First-principles data

We ran DFT-r2SCAN on Au$_2$InZn$_2$ [P4/mbm] and found that its R at λ = 450 nm is 81 %, its R at λ = 550 nm is 80 %, its R at λ = 633 nm is 81 % and its R at λ = 650 nm is 82 %. When the (111) face of InReZr$_2$ [Fm-3m] is calculated with DFT-r2SCAN, the electron work function is 4.04 eV. We ran r²SCAN+rVV10 on Ir$_3$P$_2$Pt$_2$ [C2/m] and found that its magnetization M is 0.00 μB per atom. When Fe$_4$Nb$_3$Sb$_4$Zr [P-43m] is calculated with DFT-r2SCAN, the modulus of elasticity in shear is 84 GPa and the elastic modulus is 213 GPa. We ran DFT-HSE06 on ordered BaTe$_{0.6}$S$_{0.2}$Se$_{0.2}$ [Cm] (+3.6% shear strain between [001] and [010]) and found that its softest optical mode frequency at q = 0 (negative if unstable) is 44.12 cm-1. When AsGe$_2$NaO$_6$ [C2/c] is calculated with DFT-r2SCAN, the electron mass 4° off the c-axis is 0.61 mₑ, the conduction-band effective mass along b is 1.1 mₑ and the CB effective mass m$_e$* at 4° from the a* direction is 16 mₑ. We ran DFT-HSE06 on K2LiAlAs2 [P-4m2] and found that its calculated energy band gap is 1.21 eV. When C$_{24}$H$_{22}$Na$_2$O$_{12}$P$_4$ [P-1] is calculated with r²SCAN+rVV10, the E_above_hull is 111 meV/atom, the cohesive energy is 5.16 eV per atom and the D$_{calc}$ is 1.81 g cm⁻³. We ran r²SCAN + SOC on CoFeN$_2$ [R3m] and found that its magneto-crystalline anisotropy energy density K$_{MCA}$ is 1.41 MJ/m³ and its anisotropy energy E$_{ani}$ is 0.18 meV per magnetic atom. When KDyS$_2$(10-14) (R-3m)/MoSe$_2$(0001) (P6$_3$/mmc) is calculated with r²SCAN+rVV10, the work of separation per unit area is 0.336 J m⁻², the shortest interfacial contact distance is 3.44 Å and the interface dipole barrier is -0.233 eV. When $\mathrm{O_{As}}$–$\mathrm{C_{As}}$ in cubic AlAs is calculated with DFT-r2SCAN, the metastable E(1-/0) - E$_{VBM}$ is 1.65 eV and the metastable E(2-/1-) - E$_{VBM}$ is 1.57 eV. When Mn$_4$Nb$_2$O$_9$ [P-3c1] is calculated with DFT-HSE06, the largest sphere-integrated Mn moment magnitude is 4.21 Bohr magnetons. Experimentally, it has an ordered moment of 5 μB (ordered corundum, for Mn).